Computed values

Task: estimate the r2SCAN+U result for BaLaNiNbO6 (space group P1).
Answer: AFM–PM transition temperature T_N 21 K, mean-field ordering temperature 27 K, paramagnetic Curie temperature θ_p -29 K, magnon bandwidth 7.5 meV, maximum spin wave speed c_max 5.5 km s⁻¹ and minimum magnon velocity v_min 4.1 km s⁻¹

Task: estimate the PET-MAD-S 1.6 (machine-learned potential) result for ZnGeO3 ilmenite.
Answer: average κ_L at 300 K 9.198 W m⁻¹ K⁻¹, κ_L perpendicular to c at 300 K 10.20 W m⁻¹ K⁻¹, phonon thermal conductivity along the c-axis at 300 K 7.202 W m⁻¹ K⁻¹ and orientation-averaged phonon thermal conductivity at 300 K for isotopically pure material 9.397 W m⁻¹ K⁻¹

Q: What does r2SCAN give for SrNiSn2 (space group R-3m)?
A: The density of electronic states at ε_F is 0.35 per eV per atom.

Q: What does rVV10 give for La3Hf2ScGa6 (space group Cmmm)?
A: The calculated band gap E_g is 0.00 eV.

Task: estimate the r2SCAN+D3(BJ) result for Al3B3N5Sb (space group Cm).
Answer: average Sb-site bond length (3 nearest neighbors) 2.291 angstrom

Task: estimate the r2SCAN+rVV10 result for Ga2Se2S (space group I4_1md).
Answer: upper limit of the phonon spectrum 403 cm^-1, highest zone-centre LO frequency 401 cm^-1, average phonon wavenumber 179 cm^-1, Debye temperature from the mean phonon frequency 343 K, widest gap in the phonon density of states 81 cm^-1 and phonon zero-point energy E_ZP 33.2 meV atom⁻¹

Q: What does MACE-MPA-0 (machine-learned potential) give for Sc4PdNi2Cu (space group R-3m) (-0.5% biaxial strain in the (10-10) plane)?
A: The minimum optical phonon frequency ω_min at the Γ point (imaginary modes negative) is 70.99 cm^-1.

Q: What does r2SCAN give for amorphous Si58Mg42 oxide (remark: a learned potential made the glass)?
A: The low-frequency dielectric constant is 6.233.

Task: estimate the r2SCAN result for TiNi3Zn2 (space group P4/mmm).
Answer: optical reflectivity R at 450 nm 48 %, optical reflectivity R at 550 nm 52 %, optical reflectivity R at 633 nm 59 % and optical reflectivity R at 650 nm 61 %

Task: estimate the r2SCAN result for Y4CuGa3 (space group P4/mmm).
Answer: optical reflectivity R at 450 nm 54 %, optical reflectivity R at 550 nm 55 %, optical reflectivity R at 633 nm 58 % and optical reflectivity R at 650 nm 58 %

Task: estimate the r2SCAN shifted to the HSE06 gap result for chondrodite Mg5Si2O8F2.
Answer: refractive index at 26° from [001] at a wavelength of 589 nm 1.58, n (λ = 589 nm, E at 45° to a) 1.58 and n (E ∥ b, λ = 589 nm) 1.60
In experiments on Mg5Si2O8F2 (P21/c), the refractive index is 1.604 (chondrodite, at 589 nm, least principal value).

Task: estimate the r2SCAN result for Hg4S3Se (space group Pmn2_1).
Answer: incompressibility 56 GPa

Task: estimate the HSE06 result for Sb3O4Cl (100) (space group P2/c) (top layer a half layer of Cl, then Sb, from the bulk band edges).
Answer: E_vac − E_VBM 7.31 eV

Q: What does r2SCAN give for Zr6AlSb2 (space group P-62m)?
A: The reflectance trough wavelength is 480 nm and the reflectance at the dip is 42 %.

Task: estimate the r2SCAN+rVV10 result for a Co2MnGa(100) (Fm-3m)/Al2O3(100) (C2/m) stack.
Answer: minimum distance across the interface d_min 2.09 angstrom and interface dipole Δ 1.10 eV

Q: What does HSE06 give for KPtPaS3 (space group Cmcm)?
A: The calculated band gap E_g is 1.44 eV.

Q: What does r2SCAN+U give for K4MnMo3O12 (space group P-1)?
A: The elastic stiffness constant C11 is 38.7 GPa, the elastic stiffness constant C12 is 16.5 GPa, the elastic stiffness constant C13 is 17.9 GPa, the elastic stiffness constant C22 is 52.2 GPa, the elastic stiffness constant C23 is 26.7 GPa and the elastic stiffness constant C33 is 52.5 GPa.

Q: What does PBEsol give for MnCu7 (space group Fm-3m)?
A: The electrical resistivity along the a axis at 300 K is 8.6 μΩ cm and the resistivity parallel to c at 300 K is 8.3 μΩ cm.

Q: What does r2SCAN give for ZrNbMn2FeSi (space group Cmc2_1)?
A: The volume per atom is 14.3 A^3/atom.

Task: estimate the r2SCAN result for Pb substituting for K in RbKZnGe (space group Amm2) (1 in 8) (remark: doubtful: the moment doesn't fit the electron count, so bands are partly filled on this k-mesh).
Answer: total magnetization of the cell 0.500 μB and largest local magnetic moment (spin contribution) 0.174 μB

Task: estimate the r2SCAN result for MgCuSi (space group P4/nmm).
Answer: electric field gradient V_zz at Mg -0.86 ×10²¹ V/m², electric field gradient asymmetry η at the magnesium nucleus 0.00, magnitude of C_Q(Mg) 4.15 MHz, highest-frequency Mg NQR line 1.24 MHz, electric field gradient V_zz at Cu 0.32 ×10²¹ V/m² and electric field gradient asymmetry η at the copper nucleus 0.00

Task: estimate the r2SCAN with HSE06 band edges result for a Hf3Pt/a-ZrO2 gate stack (remark: a learned potential made the glass; doubtful).
Answer: hole barrier height 4.238 eV

Q: What does r2SCAN give for Al3PSb2 (space group I-4m2)?
A: The unit-cell edge length a is 4.203 angstrom, the lattice constant c is 17.82 angstrom, the ρ is 3.751 g/cc, the mean NN distance is 2.545 angstrom, the shortest Al–neighbor distance in the first coordination shell is 2.452 angstrom and the largest Al–ligand distance in the first coordination shell is 2.639 angstrom.

Q: What does r2SCAN give for V6WCr2 (space group P-1)?
A: The density of electronic states at ε_F is 1.02 per eV per atom.

Q: What does r2SCAN give for NiSn4 (space group Fddd)?
A: The partial DOS of Ni 3d states at E_F per eV and Ni atom is 0.48, the partial DOS of Sn 5s states at E_F per eV and Sn atom is 0.088 and the partial DOS of Sn 5p states at E_F per eV and Sn atom is 0.31.

Q: What does r2SCAN+rVV10 give for FeNbTe2 (space group P2_1/c)?
A: The interlayer sliding barrier is 4.27 meV/Å^2 and the sliding barrier ΔE_slide (larger value if there are two inequivalent gaps) is 4.27 meV/Å^2.

Q: What does PET-OMat-S (machine-learned potential) give for Ga2In2Te5Se (space group P1)?
A: The heat of formation is -0.36 eV per atom.

Q: What does r2SCAN give for AgGaGeSe4 (space group I-4)?
A: The minimum optical phonon frequency ω_min at the Γ point (imaginary modes negative) is 48.52 cm^-1, the mean high-frequency relative permittivity is 7.550 and the directionally averaged long-wavelength refractive index is 2.748.

Task: estimate the r2SCAN result for Rh2PdGa2 (space group P4/mbm).
Answer: NN Rh–Ga separation 2.48 angstrom and NN Pd–Ga separation 2.68 angstrom

Task: estimate the r2SCAN+U result for Cs3UI2Cl6 (space group C2/m).
Answer: NN U–Cl separation 2.52 angstrom, NN Cs–Cl separation 3.58 angstrom and NN Cs–I separation 3.72 angstrom

Q: What does r2SCAN give for Tm3Ir4Ge13 (space group Pm-3n)?
A: The volume per atom is 17.8 A^3/atom.

Q: What does r2SCAN give for Li3PSe4 (space group Pmn2_1) (at 1.5 GPa)?
A: The minimum optical phonon frequency ω_min at the Γ point (imaginary modes negative) is 40.13 cm^-1, the mean high-frequency relative permittivity is 4.702 and the directionally averaged long-wavelength refractive index is 2.168.